DFT results

* SnSi5 [Fmm2]: r²SCAN volume of the unit cell 1127 Å³, number of atoms in the cell 48, volume per atom 23.48 Å³
* LaRhTeO6 [P-31c]: r²SCAN unit-cell volume (Z = 2) 246.4 Å³, volume per atom 13.69 Å³
* Mg3SnSi2N6 [P31m]: PBE unit cell volume (12 atoms) 143.9 Å³, volume per atom 11.99 Å³
* ordered In0.25Ga0.75P0.75Sb0.25 [R3m]: GFN1-xTB (tight binding) unit cell volume (hexagonal axes, 24 atoms) 585.4 Å³
* Sr2Pd3CdBi4 [P-4m2]: HSE06 unit cell volume 264.9 Å³, number of atoms in the cell 10
* LuNi3Al9 [R32]: PBE cell volume (hexagonal axes) 1246 Å³, number of formula units Z 6, volume per atom 15.97 Å³
* CoSn [C2/m]: PBEsol unit-cell volume (16 atoms) 253.7 Å³, volume per atom 15.86 Å³
* Li2NdAgBi [P4/nmm]: r²SCAN cell volume 221.6 Å³, number of formula units Z 2